First-principles data

Calculations on KTi8O8N4 (space group P-3m1) with DFT-r2SCAN yield a cell volume V of 275.1 Å³ and a number of atoms in the cell of 21.

Calculations on TaNb₄C₅ (space group R3̄m, No. 166) with PET-OMat-S (machine-learned potential) yield a unit-cell volume (hexagonal axes) of 341.7 Å³, a number of formula units Z of 3 and a volume per atom of 11.39 Å³.

Calculations on LiYS₂ (space group R3̄m, No. 166) with r2SCAN+rVV10 yield a unit cell volume (hexagonal axes) of 241.7 Å³ and a number of atoms in the cell of 12.

With DFT-r2SCAN, we obtain for Na6O(SeO4)2 (space group Fm-3m) a volume of the unit cell of 963.6 Å³, a number of atoms in the cell of 68 and a volume per atom of 14.17 Å³.

With r2SCAN+U, we obtain for Ag4NiF6 (space group P4/mnc) a unit cell volume (22 atoms) of 304.0 Å³.

Calculations on ordered PdSe₀.₅S₀.₅ (space group P4₂, No. 77) with DFT-r2SCAN yield a cell volume of 299.9 Å³ and a number of atoms in the cell of 16.

With r2SCAN+rVV10, we obtain for ThNCl (space group P4/nmm, No. 129) a unit cell volume (Z = 2) of 115.4 Å³.

With DFT-r2SCAN, we obtain for KYPt₄ (space group F4̄3m, No. 216) a cell volume (Z = 4) of 454.3 Å³.

Calculations on MgRuBi (space group P4/nmm, No. 129) with DFT-r2SCAN yield a volume of the unit cell of 124.7 Å³ and a number of formula units Z of 2.

Calculations on Cs₂TaNbO₆ (space group P4/mmm, No. 123) with DFT (LDA) yield a unit cell volume of 134.2 Å³ and a number of formula units Z of 1.

With r2SCANh, we obtain for ZnSnSbAs (space group Cc, No. 9) a unit cell volume (16 atoms) of 449.3 Å³.

Calculations on RbYSeTe (space group R3m, No. 160) with DFT-r2SCAN yield a unit-cell volume (hexagonal axes) of 408.4 Å³, a number of formula units Z of 3 and a volume per atom of 34.03 Å³.

With DFT-r2SCAN, we obtain for Ti2VCo (space group Fm-3m) a conventional cell volume of 229.6 Å³ and a number of formula units Z of 4.

With DFT-r2SCAN, we obtain for Sc₂Se (space group P6₃mc, No. 186) a unit-cell volume of 136.7 Å³, a number of formula units Z of 2 and a volume per atom of 22.78 Å³.

Calculations on Ga₃In₂N₄Sb (space group Cm, No. 8) with DFT-PBEsol yield a cell volume V (Z = 2) of 308.6 Å³.

Calculations on ZnHg₃Se₄ (space group Amm2, No. 38) with DFT (LDA) yield a unit cell volume of 446.0 Å³ and a number of formula units Z of 2.